Q: What does DFT (r2SCAN) give for V2Ru (space group I4/mmm)?
A: The colour CIELAB (L*) is 82, the colour CIELAB (a*) is -1, the colour CIELAB (b*) is -1 and the colour CIELAB (C*) is 1.

Task: estimate the DFT (r2SCAN) result for Rb2PbIn2O6 (space group C2/m).
Answer: volume 17 Å³/atom

Q: What does r2SCAN+rVV10 give for R-3m Sb (0001) on Fd-3m Si (111)?
A: The shortest distance across is 2.63 Å.

Task: estimate the DFT (r2SCAN) result for Li3Sc3HfSe8 (space group R-3m).
Answer: hole mass (in the ab plane) 0.37 m_e and hole mass (along c) 3.3 m_e